DFT results

a sum over the Fermi surface (r²SCAN on HSE06's structure, without spin-orbit coupling) gives osmium beryllium silicide (OsBe<sub>2</sub>Si) [F-43m, cubic] a ρλ along the worst axis of 8.0 10⁻¹⁶ Ω m² and a current spin polarisation (positive for majority spin) of 0.0 %.